r²SCAN+rVV10 with HSE06 band edges run on CsHoZnTe3 in Cmcm, point defect Zr(Ho) finished: zero phonon line (hole capture at charge 0) = 1.16 eV, relaxation energy (hole capture at charge 0) = 0.22 eV, mean phonon energy (hole capture at charge 0) = 17 meV, lower bound on the Huang Rhys factor (hole capture at charge 0) = 13.0, classical barrier to nonradiative capture (hole capture at charge 0) = 1.00 eV, emission peak if radiative (hole capture at charge 0) = 0.94 eV